First-principles data

Li2MgIn in Fm-3m | PET-MAD-S 1.6 (machine-learned potential) | cell volume: 296.3 Å³ | number of formula units Z: 4
tetragonal PbHf3Si4O16 in #115 | r²SCAN+rVV10 | unit-cell volume (Z = 1): 261.6 Å³
K2MnPu2Se6 in C2/m | r²SCAN+rVV10 | conventional cell volume (22 atoms): 656.3 Å³
In3GaP4 in R3m | PET-OMat-S (machine-learned potential) | cell volume (hexagonal axes): 601.3 Å³ | number of atoms in the cell: 24
orthorhombic Ti2N2O in #36 | r2SCAN | conventional cell volume (20 atoms): 327.1 Å³
Ir5Sn7 in I4mm | r2SCAN | volume of the conventional unit cell: 478.6 Å³ | number of atoms in the cell: 24
monoclinic Zr2Ta2CN in #10 | SevenNet-0 (machine-learned potential) | volume of the unit cell (6 atoms): 91.42 Å³
Rh6In3BiS4 in P2/m | HSE06 | unit cell volume (Z = 1): 250.5 Å³ | volume per atom: 17.89 Å³
trigonal Hf3S4Te2 in #164 | rVV10 | unit-cell volume: 229.2 Å³ | number of atoms in the cell: 9 | volume per atom: 25.47 Å³
MgIr2Se6 in Cmmm | r2SCAN | volume of the conventional unit cell (36 atoms): 788.9 Å³
orthorhombic Ba2Au3Ge5 in #72 | r2SCAN | unit cell volume: 910.0 Å³ | number of atoms in the cell: 40 | volume per atom: 22.75 Å³
orthorhombic RhBi3 in #62 | r²SCAN+rVV10 | cell volume V: 431.0 Å³ | number of formula units Z: 4 | volume per atom: 26.94 Å³
tetragonal LiScMn2O4 in #123 | SevenNet-l3i5 (machine-learned potential) (remark: not the ground state) | conventional cell volume (Z = 1): 95.36 Å³
monoclinic HfZrSiGe in #6 | PET-MAD-S 1.6 (machine-learned potential) | volume of the conventional unit cell: 143.1 Å³ | number of formula units Z: 2
orthorhombic GeTe2 in #60 | r2SCAN | unit cell volume: 372.7 Å³ | number of formula units Z: 4
trigonal Li2CdSTe in #156 | PET-OMat-S (machine-learned potential) | volume of the conventional unit cell: 113.9 Å³ | number of atoms in the cell: 5
tetragonal CSi5 in #119 | GFN1-xTB (tight binding) | cell volume V: 214.3 Å³ | number of formula units Z: 2 | volume per atom: 17.86 Å³
orthorhombic SrAs in #71 | vdW-DF3-opt2 | cell volume (Z = 4): 257.8 Å³ | volume per atom: 32.23 Å³
tetragonal Zr2Al in #140 | r²SCAN+SOC | volume of the unit cell: 252.2 Å³ | number of atoms in the cell: 12 | volume per atom: 21.02 Å³
Cs3HSe2O8 phase III | r2SCAN | unit-cell volume (Z = 2): 546.8 Å³
cubic Rb2CaZnF6 in #225 | SevenNet-l3i5+D3(BJ) (machine-learned potential) | unit cell volume: 639.8 Å³ | number of formula units Z: 4
monoclinic RuCuAl4 in #11 | PBEsol | unit cell volume: 192.5 Å³ | number of formula units Z: 2
Sr7Cu8MgO16 in Cm | r²SCAN+U | volume of the conventional unit cell: 828.2 Å³ | number of atoms in the cell: 64
Ti2ZnGa3 in Cmmm | r2SCAN | unit cell volume (Z = 2): 182.3 Å³ | volume per atom: 15.19 Å³
ferroelectric LiTaO3 | PW91 | volume of the unit cell (hexagonal axes, 30 atoms): 325.6 Å³
Ba8Mn13Ge3O40 in P2/m | r²SCAN+U | cell volume V: 819.2 Å³ | number of atoms in the cell: 64 | volume per atom: 12.80 Å³
orthorhombic MgSiN2 in Pna21 | r²SCAN+rVV10 | cell volume V (Z = 4): 168.5 Å³
Pd7Sn in Fm-3m | OFR2 | unit cell volume: 485.6 Å³ | number of atoms in the cell: 32
orthorhombic TiNbS4 in #65 | PBEsol | cell volume V: 232.3 Å³ | number of formula units Z: 2 | volume per atom: 19.36 Å³
monoclinic LiFeHf2F11 in #12 | PBE+U | unit cell volume: 419.7 Å³ | number of formula units Z: 2 | volume per atom: 13.99 Å³
monoclinic AsSeCl in #12 | HSE06+D3(BJ) | unit cell volume: 283.2 Å³ | number of atoms in the cell: 12
Sc3Ru4In in C2/m | HSE06 | unit cell volume (16 atoms): 259.5 Å³